With r²SCAN, we obtain for Ta2Nb3Fe [Cmmm, No. 65] a states at Fermi level with spin-orbit coupling of 0.86 per eV per atom and a cohesive energy with spin-orbit coupling of 6.41 eV/atom.
Calculations on CoRh2PtAl4 [R-3m, No. 166] with r²SCAN yield a states at Fermi level with spin-orbit coupling of 0.21 per eV per atom and a cohesive energy with spin-orbit coupling of 5.28 eV/atom.
Calculations on Na3Cr3TaS8 [C2/m] with r²SCAN yield a states at Fermi level with spin-orbit coupling of 0.13 per eV per atom and a cohesive energy with spin-orbit coupling of 4.20 eV/atom.
With r²SCAN, we obtain for TaV2Sn [Ama2, No. 40] a states at Fermi level with spin-orbit coupling of 0.89 per eV per atom.
With r²SCAN, we obtain for Ti6IrPt [Pm-3] a states at Fermi level with spin-orbit coupling of 0.76 per eV per atom and a cohesive energy with spin-orbit coupling of 5.59 eV/atom.
With r²SCAN, we obtain for Ca3AuGa3Sn2 [P-62m, No. 189] a states at Fermi level with spin-orbit coupling of 0.19 per eV per atom.
With r²SCAN, we obtain for TaW2 [I4/mmm, No. 139] a states at Fermi level with spin-orbit coupling of 0.44 per eV per atom and a cohesive energy with spin-orbit coupling of 7.69 eV/atom.
With r²SCAN, we obtain for SmPdSb2 [P4/nmm] a states at Fermi level with spin-orbit coupling of 0.60 per eV per atom.
With r²SCAN, we obtain for Pt3AuZn4 [P4/mmm, No. 123] a states at Fermi level with spin-orbit coupling of 0.25 per eV per atom.
Calculations on Zr5Te8 [C2/m] with r²SCAN+rVV10 yield a states at Fermi level with spin-orbit coupling of 0.44 per eV per atom.
Calculations on Fe7Ir [I4/mmm, No. 139] with r²SCAN yield a states at Fermi level with spin-orbit coupling of 0.59 per eV per atom and a cohesive energy with spin-orbit coupling of 4.92 eV/atom.
With r²SCAN, we obtain for CaBe2Ge2-type GdIr2Si2 a states at Fermi level with spin-orbit coupling of 0.41 per eV per atom.
Calculations on RhGeSb [P21/c] with r²SCAN yield a states at Fermi level with spin-orbit coupling of 0.47 per eV per atom.
With r²SCAN+rVV10, we obtain for Sr2Ca3Bi2Cu4O12 [I4/mmm] a states at Fermi level with spin-orbit coupling of 0.11 per eV per atom.
Calculations on Y2MgPt3Ge4 [P-4m2] with r²SCAN yield a states at Fermi level with spin-orbit coupling of 0.30 per eV per atom.
With r²SCAN, we obtain for Pt3Cu4Au [I4/mmm, No. 139] a states at Fermi level with spin-orbit coupling of 0.44 per eV per atom.